DFT results

Task: estimate the DFT-r2SCAN result for PrKO2 in R-3m.
Answer: centre of the most intense infrared absorption band 216 1/cm, intensity of the strongest infrared line 2156 km/mol, total integrated IR intensity 2723 km/mol and maximum polar LO phonon wavenumber 496 1/cm

Task: estimate the DFT-r2SCAN result for PtPd4Sb2 in P4/mmm.
Answer: average Bader charge of Pd -0.19 e, average Bader charge of Pt -0.55 e and average Bader charge of Sb 0.65 e

Q: What does r2SCAN+rVV10 give for P4O6 in I-4?
A: The net spin moment is 0.00 μB/atom.

Q: What does v2-sregTM give for Sc4CSeS2 in Cmme?
A: The computed band gap is 0.00 eV.

Task: estimate the DFT-r2SCAN result for Sr2FrIO6 in R3.
Answer: ΔEf -1.79 eV atom⁻¹

Task: estimate the r2SCAN+rVV10 result for hexagonal BN(0001) deposited on monoclinic MnPS3(001).
Answer: W_sep 0.307 J/m², shortest interatomic distance across the interface 3.42 Å and interface dipole potential -0.0926 eV

Q: What does r2SCAN + SOC give for NaIn2I3 in Immm?
A: The r2SCAN-calculated gap including spin-orbit effects is 1.64 eV.

Task: estimate the DFT-r2SCAN result for Zn4Sr2Ge3Si in P-4m2.
Answer: average imaginary part of the interband relative permittivity (800–2500 nm) 14